Computed values

r2SCANh gives Tl3Cu7Mg16Al6Se32 (space group No. 111) a cell volume V (64 atoms) of 1596 Å³ and a volume per atom of 24.93 Å³.